First-principles data

[DFT-r2SCAN] AmNaO2 (I41/amd): plasma frequency = 1.95 eV, vF,rms = 2.40 ×10⁵ m/s, ρ·λ = 31.9 ×10⁻¹⁶ Ω m², lowest plasma frequency ωp = 1.08 eV, maximum Drude plasma frequency = 2.26 eV, ρλ product along the best axis = 24.2 ×10⁻¹⁶ Ω m²
[r2SCAN with HSE06 band edges] scheelite-type O4ScV, Zr dopant on a Sc site, in the growth that favours it most (remark: further charges may be stable): defect formation energy of the +1 charge state for EF at the valence band edge = -2.80 eV
[AMSET without the carriers' screening of phonons (r2SCAN's bands fitted to HSE06's, with spin-orbit coupling)] Ge3Ir2Te3 (R-3), temperature: 300, bands: hse06, carriers: holes, doping: 19: hole mobility at 300 K (AMSET) = 1069 cm² V⁻¹ s⁻¹, hole mobility μh at 300 K along the second-highest-mobility axis (AMSET) = 1027 cm² V⁻¹ s⁻¹, ratio of POP to total scattering rate for holes in the pristine crystal at T = 300 K = 99 %, polar optical phonon scattering rate of holes in the pure crystal at 300 K = 11.4 per ps, AMSET-calculated mobility at 300 K for a hole concentration of 10¹⁹ cm⁻³ = 519 cm² V⁻¹ s⁻¹, σ (p = 10¹⁹ cm⁻³, 300 K, AMSET) = 831 S/cm
[DFT-r2SCAN] V-phase Al5Cu6Mg2: small-sphere absorption in water over the 400–700 nm range = 9.6 μm²/μm³, small-sphere absorption in water over the 700–1350 nm range = 4.2 μm²/μm³